| crystal | symmetry | case | theory | remark | result |
|---|---|---|---|---|---|
| Hf3AgGa2 | P4/mmm | - | HSE06 hybrid DFT | - | volume 18.7 Å3/atom |
| KZnMoF₆ | Imma | - | r2SCAN+U | - | minimum Zn–F interatomic distance 1.92 Å; minimum Mo–F interatomic distance 2.06 Å; minimum K–F interatomic distance 2.62 Å |
| HfSnSe₂Te₂ | C2/m | - | mBEEF | - | calculated bandgap energy 0.00 eV |
| SrIrGa | P-6m2 | - | r2SCAN meta-GGA | - | 5d orbital population per Ir atom (occupied states) 8.4; occupied Ir 5d band center relative to the Fermi level -2.22 eV; 4s orbital population per Ga atom (occupied states) 1.4; occupied Ga 4s band center relative to the Fermi level -6.82 eV; 4p orbital population per Ga atom (occupied states) 2.3; occupied Ga 4p band center relative to the Fermi level -2.90 eV |
| C₂₀H₁₂N₂O₈ | P-1 | - | r2SCAN+rVV10 | - | splitting of the top two valence bands 0.28 eV |
| MgIr₆Al₅ | Immm | - | r2SCAN meta-GGA | - | principal EFG component Vzz at the Mg site -0.10 ×10²¹ V/m²; magnesium electric field gradient (EFG) asymmetry parameter 0.88; magnitude of the Mg quadrupole coupling constant 0.464 MHz; highest NQR transition frequency for Mg 0.125 MHz |
| BaSr₂ZnTe₄ | P2/m | - | PBEsol+D3(BJ) | doubtful: it includes the strain energy of another functional's geometry | enthalpy of formation -1.16 eV atom⁻¹ |
| In₃AlP₂As₂ | Amm2 | under uniaxial strain of +1% in the [001] direction | r2SCAN meta-GGA | - | lowest optical phonon frequency at Γ (imaginary shown as negative) 47.39 cm⁻¹ |
| Ag₂MnV₂Te₆ | C2/m | - | r2SCAN+rVV10 | - | magnetic polarization J 0.30 T; spin polarization P at the Fermi energy 64 % |
| Ca2LaIrO6 | P21/c | - | r2SCAN meta-GGA | - | calculated width of the forbidden gap in the insulating spin sub-band 3.09 eV |
| Sr₃Ga₃SbSi₂O₁₄ | P321 | - | r2SCAN meta-GGA | - | Sr RMS displacement per axis at 298 K 0.086 Å; Ga RMS displacement per axis at 298 K 0.073 Å; Sb RMS displacement per axis at 298 K 0.065 Å; Si RMS displacement per axis at 298 K 0.072 Å; O RMS displacement per axis at 298 K 0.096 Å |
| Zn₂CrS₄ | Aem2 | - | HSE06 hybrid DFT | - | net magnetization 0.29 μB/atom |
| C₁₀H₁₄N₂O₂S | P-1 | - | r2SCAN+rVV10 | - | stiffness coefficient c24 0.2 GPa; stiffness coefficient c25 -1.8 GPa; stiffness coefficient c26 -2.1 GPa; stiffness coefficient c34 -2.6 GPa; stiffness coefficient c35 0.1 GPa; stiffness coefficient c36 0.7 GPa |
| NaSrCrO4 | P21/m | - | r2SCAN + spin-orbit coupling | - | net spin magnetization 0.11 T |
| CdZnS₂ | Pmc2₁ | conduction electrons | r2SCAN + spin-orbit coupling | - | Seebeck coefficient (1e+18 cm⁻³ doping, 600 K) -366 μV/K; Seebeck coefficient (1e+19 cm⁻³ doping, 600 K) -180 μV/K; Seebeck coefficient (1e+20 cm⁻³ doping, 600 K) -57 μV/K |
| TaRuAs | F-43m | hole trapped by its own lattice distortion | r2SCAN meta-GGA | no self-trapped carrier was found | polaron binding energy 0.00 eV |
| sodium cyanate | R3m | - | r2SCAN meta-GGA | - | principal EFG component Vzz at the O site 11.6 ×10²¹ V/m²; oxygen electric field gradient (EFG) asymmetry parameter 0.00; magnitude of the O quadrupole coupling constant 7.15 MHz; highest NQR transition frequency for O 2.15 MHz; principal EFG component Vzz at the N site -0.99 ×10²¹ V/m²; nitrogen electric field gradient (EFG) asymmetry parameter 0.00 |
| PaTe₅ | Cmcm | (010)-oriented surface | r2SCAN+rVV10 | - | E_vac − EF 4.60 eV |
| Ti₄Ge(PO₄)₆ | R3 | - | r2SCAN+U | - | principal EFG component Vzz at the Ge site -15.6 ×10²¹ V/m²; germanium electric field gradient (EFG) asymmetry parameter 0.00; magnitude of the Ge quadrupole coupling constant 73.9 MHz; highest NQR transition frequency for Ge 12.3 MHz |
| YCuO3 | Pbcm | - | MACE-MPA-0 (machine-learned potential) | - | arithmetic mean of the Voigt and Reuss shear moduli 54.20 GPa; Young's modulus E in the Hill approximation 143.4 GPa; Voigt-Reuss-Hill Poisson ratio ν_VRH 0.323; longitudinal wave velocity of the polycrystalline aggregate 6.284 km s⁻¹; polycrystalline transverse sound velocity 3.211 km s⁻¹; elastic Debye temperature θD 459.5 K |
| Cs₂RbNbOF₅ | I4mm | biaxially strained by +2% in the (100) plane | DFT-LDA | - | volume 19.4 Å3/atom |
| P6₃/mmc NiAs(10-10)/Ia-3 Y₂O₃(110) Schottky contact | - | - | r2SCAN+rVV10 with HSE06 band edges | this method failed a lab check: a barrier's change between two metals on one substrate | n-type barrier height 2.53 eV; p-type barrier height 3.14 eV |
| K₂In₂B₂P₄O₁₆(OH)₂ | P-1 | - | r2SCAN meta-GGA | - | bulk modulus B0 60 GPa |
| CuBSeS | Cc | N-for-Se substitution, in the growth regime where the defect forms most readily | r2SCAN with HSE06 band edges | - | formation energy E_f of the defect with charge 0 for a Fermi level at the top of the valence band 3.27 eV; formation energy E_f of the defect with charge -1 for a Fermi level at the top of the valence band 3.34 eV |
| Ti3VC4 | Cmmm | (201) surface, ending in Ti3VC4 over Ti3VC4 | r2SCAN meta-GGA | - | E_vac − EF 4.15 eV |
| CrWPt₈Pd₂ | Fmmm | - | MACE-MPA-0 (machine-learned potential) | - | arithmetic mean of the Voigt and Reuss shear moduli 87.89 GPa; Young's modulus E in the Hill approximation 234.9 GPa; largest normal-mode wavenumber at the simulation cell's Brillouin-zone center 206.6 cm⁻¹; ΔH_mix relative to WPt₄Pd (Pmmm) and CrPt₄Pd (Pmmm) -4.623 meV/atom; Voigt-Reuss-Hill Poisson ratio ν_VRH 0.336; longitudinal wave velocity of the polycrystalline aggregate 4.428 km s⁻¹ |
| La₆In₅Al | Immm | - | r2SCAN meta-GGA | - | N(EF) 0.39 per eV per atom |
| PtTi₈As₄Te₈ | R-3m | - | r2SCAN meta-GGA | - | crystal density 6.76 g/cm^3; formation energy ΔEcp relative to the most competing phases 59 meV/atom; atomisation energy per atom 4.32 eV atom⁻¹; density of states at the Fermi level 0.46 per eV per atom |
| CrMn₃Ga₂ | P4mm | - | GGA-PBEsol | - | site magnetic moment (max.) 0.92 μ_B; magnetic polarization J 0.00 T; unsigned degree of spin polarisation at EF 0.00 %; E(lowest non-FM order) − E(FM) -7 meV per magnetic atom |
| P63/mmc Mg(0001) on P63/mmc Ta2AlC(0001) | - | - | r2SCAN+rVV10 | - | interfacial work of separation 3.40 J/m²; d_min (film–substrate) 3.01 Å; interfacial contact potential -1.28 eV |
| Ba₅Sn₂As₆ | Pbam | - | r2SCAN + spin-orbit coupling | - | r2SCAN+SOC band gap 0.22 eV |
| Pt₅Ag | Pmmn | - | r2SCAN meta-GGA | the magnetic order is undecided | site magnetic moment (max.) 0.20 μ_B; magnetic polarization J 0.10 T; unsigned degree of spin polarisation at EF 12 %; E(lowest non-FM order) − E(FM) 0.0 meV per magnetic atom |